Calculated properties

Ti$_{2}$W$_{3}$Ru$_{3}$ (No. 123) by r2SCAN -> net magnetic moment 0.00 μB/formula unit
Ca$_{4}$Sb$_{2}$Te (No. 122) by r2SCAN -> magnetic moment 0.00 μB/formula unit
Cs3Ce(PO4)2 (P-3m1) by r2SCAN+U (remark: the magnetic order is undecided) -> magnetic moment 1.00 μB/formula unit
Cs$_{2}$GeO$_{2}$Se (No. 11) by r2SCAN+rVV10 -> net magnetic moment 0.00 μB/formula unit
Y$_{2}$TiIrSi$_{2}$ (No. 115) by PBEsol (remark: another spin order may be lower) -> total spin moment per formula unit 0.75 μB
Y$_{4}$Cu$_{4}$W$_{7}$O$_{28}$(SO$_{4}$) (No. 1) by HSE06 -> total magnetic moment 0.00 μB per formula unit
PbBi$_{2}$O$_{4}$ (No. 12) by r2SCAN+rVV10 -> total magnetic moment 0.00 μB per formula unit
MnIn$_{2}$GaO$_{6}$ (No. 187) by r2SCAN+U (remark: the magnetic order is undecided) -> net magnetic moment per formula unit 0.00 μB
Li13Sn2 (P-3m1) by PBE -> magnetic moment 0.00 μB per formula unit
Ca$_{2}$CuO$_{2}$F$_{2}$ (No. 139) by r2SCAN+U -> net magnetic moment 0.00 μB/formula unit
bismuth trisulfide (Bi$_{2}$S$_{3}$) (No. 186) by r2SCAN+rVV10 -> magnetic moment 0.00 μB per formula unit
beta-trilithium antimonide by r2SCAN -> magnetic moment per formula unit 0.00 μB